Computed values

compound & symmetry & system & functional & result \\
\hline
SbAt$_3$Br$_2$Cl$_6$ & P$\bar{1}$ & - & r²SCAN+rVV10 & average Bader volume of Sb 12.4 Å3; average Bader volume of At 41.5 Å3; average Bader volume of Br 35.6 Å3; average Bader volume of Cl 31.3 Å3 \\
Ti$_2$V$_2$C$_3$ & R3m & under biaxial strain of -2% in the (0001) plane & PET-OMat-S (machine-learned potential) & strain-induced change in total energy 11.36 meV/atom; mean in-plane stress (negative in compression) -8.743 GPa \\